With r2SCAN, we obtain for InAt [Fm$\bar{3}$m] a ρ$_{calc}$ of 6.103 g/cm^3, a mean NN distance of 3.535 Å, a cell parameter a of 7.071 Å and an average of the 6 shortest interatomic distances from the In site of 3.535 Å.

With r2SCAN+rVV10, we obtain for Cd$_4$BeTe$_5$ [I$\bar{4}$] a ρ$_{calc}$ of 5.75 g/cm^3, a formation energy with respect to competing phases of 11 meV/atom and an energy of cohesion of 2.67 eV atom⁻¹.

Calculations on Pd2UGe2 [#139] with r2SCAN yield a ρ$_{calc}$ of 10.69 g/cm^3, a formation energy with respect to competing phases of -36 meV/atom, an energy of cohesion of 4.88 eV atom⁻¹ and a DOS(E$_F$) of 0.66 per eV per atom.

Calculations on LaYAu$_3$ [Cmcm] with r2SCAN yield a ρ$_{calc}$ of 11.17 g/cm^3, a formation energy with respect to competing phases of 1 meV/atom, an energy of cohesion of 4.58 eV atom⁻¹ and a DOS(E$_F$) of 0.79 per eV per atom.

Calculations on Na2Ga7Ge [P-4m2] with r2SCAN yield a ρ$_{calc}$ of 5.05 g/cm^3, a formation energy with respect to competing phases of 30 meV/atom, an energy of cohesion of 2.74 eV atom⁻¹ and a DOS(E$_F$) of 0.21 per eV per atom.

With HSE06, we obtain for K$_2$AsOF$_5$ [I4mm] a ρ$_{calc}$ of 3.029 g/cm^3, a mean NN distance of 2.012 Å, a cell parameter a of 5.698 Å, a lattice constant c of 8.920 Å and a mean interatomic distance between potassium and its 12 nearest neighbouring atoms of 2.974 Å.

With PBEsol, we obtain for Bi$_3$AlO [Pm$\bar{3}$m] a ρ$_{calc}$ of 9.487 g/cm^3, a mean NN distance of 2.650 Å, a cell parameter a of 4.895 Å and an average of the 2 shortest interatomic distances from the Bi site of 2.447 Å.

With r2SCAN, we obtain for SnGe$_2$ [P4$_2$/ncm] a ρ$_{calc}$ of 5.35 g/cm^3, a formation energy with respect to competing phases of 119 meV/atom, an energy of cohesion of 3.55 eV atom⁻¹ and a DOS(E$_F$) of 0.04 per eV per atom.

Calculations on β-barium tetraborate with r2SCAN yield a ρ$_{calc}$ of 4.55 g/cm^3, a formation energy with respect to competing phases of -13 meV/atom and an energy of cohesion of 6.70 eV atom⁻¹. Experimentally, BaB4O7 (monoclinic, P21/c) has a density of 3.57 g/cm³ (single crystal).

Calculations on Na$_5$WO$_4$N [Cmc2$_1$] with r2SCAN+rVV10 yield a ρ$_{calc}$ of 4.25 g/cm^3, a formation energy with respect to competing phases of -10 meV/atom and an energy of cohesion of 4.49 eV atom⁻¹.

With r2SCAN, we obtain for Na2Zn2PAs [P-6m2] a ρ$_{calc}$ of 3.787 g/cm^3, a mean NN distance of 2.623 Å, a cell parameter a of 4.082 Å, a lattice constant c of 8.589 Å and an average of the 12 shortest interatomic distances from the Na site of 3.188 Å.

Calculations on VFeSb [F-43m] (+1.5% uniaxial strain along [001]) with PBEsol yield a ρ$_{calc}$ of 8.045 g/cm^3, a mean NN distance of 2.484 Å, a shortest center-to-vertex distance in the V coordination polyhedron of 2.484 Å, a distance from V to its farthest first-shell neighbor of 2.484 Å and an average strain perpendicular to the loading direction of -0.393 %.

With r2SCAN+rVV10, we obtain for P$_4$S$_3$I$_2$ (tetraphosphorus trisulfide diiodide) [Pnma] a ρ$_{calc}$ of 3.13 g/cm^3, a formation energy with respect to competing phases of -6 meV/atom and an energy of cohesion of 3.07 eV atom⁻¹.

With PBEsol, we obtain for V9InSn2 [P-3c1] a ρ$_{calc}$ of 7.61 g/cm^3, a formation energy with respect to competing phases of 46 meV/atom and a DOS(E$_F$) of 1.64 per eV per atom.

Calculations on NbRh$_4$In$_3$ [Im$\bar{3}$m] with r2SCAN yield a ρ$_{calc}$ of 10.79 g/cm^3, a formation energy with respect to competing phases of 89 meV/atom, an energy of cohesion of 4.87 eV atom⁻¹ and a DOS(E$_F$) of 0.84 per eV per atom.

Calculations on MgHg$_2$Se$_3$ [Imm2] with r2SCAN yield a ρ$_{calc}$ of 6.46 g/cm^3, a formation energy with respect to competing phases of 17 meV/atom and an energy of cohesion of 2.35 eV atom⁻¹.

With r2SCAN+rVV10, we obtain for melt-quenched amorphous In$_{0.34}$Sn$_{0.29}$Zn$_{0.29}$Zr$_{0.08}$O$_{1.54}$ (remark: a learned potential made the glass) a volumetric mass density of 6.492 g/cm^3, an E-modulus of 115.696 GPa, an average cation coordination number of 5.490, a mean nearest-neighbour bond distance of 2.100 Å and a formation energy of -1.895 eV atom⁻¹.

Calculations on VWCr$_2$ [Fm$\bar{3}$m] with r2SCAN yield a ρ$_{calc}$ of 10.68 g/cm^3, a formation energy with respect to competing phases of 91 meV/atom, an energy of cohesion of 4.85 eV atom⁻¹ and a DOS(E$_F$) of 0.51 per eV per atom.

Calculations on melt-quenched amorphous hafnium aluminum oxynitride (Hf$_{0.7}$Al$_{0.3}$O$_{0.74}$N$_{0.74}$) with r2SCAN+rVV10 (remark: a learned potential made the glass) yield a volumetric mass density of 8.463 g/cm^3, an E-modulus of 172 GPa, an average cation coordination number of 5.45, a mean nearest-neighbour bond distance of 2.074 Å and a formation energy of -2.55 eV atom⁻¹.

Calculations on Ti3WO [Pm-3m] with r2SCAN yield a ρ$_{calc}$ of 8.20 g/cm^3, a formation energy with respect to competing phases of 167 meV/atom, an energy of cohesion of 6.04 eV atom⁻¹ and a DOS(E$_F$) of 1.04 per eV per atom.

Calculations on Co$_4$PtNi [P$\bar{6}$m2] with r2SCAN yield a ρ$_{calc}$ of 11.56 g/cm^3, a mean NN distance of 2.455 Å, a cell parameter a of 2.576 Å, a lattice constant c of 12.24 Å and an average of the 12 shortest interatomic distances from the Pt site of 2.625 Å.

Calculations on Zr16O31 [P1] (no spin) with r2SCAN yield a ρ$_{calc}$ of 5.75 g/cm^3 and an energy of cohesion of 7.49 eV atom⁻¹.

With r2SCAN, we obtain for Cu2O [Pn-3m] a ρ$_{calc}$ of 6.15 g/cm^3 and a formation energy with respect to competing phases of 36 meV/atom. Measurements on it find a density of 6.1 g/cm³.

With r2SCAN+rVV10, we obtain for CsSn2Bi2 [I4/mmm] a ρ$_{calc}$ of 6.76 g/cm^3, an energy of cohesion of 2.75 eV atom⁻¹ and a DOS(E$_F$) of 0.40 per eV per atom.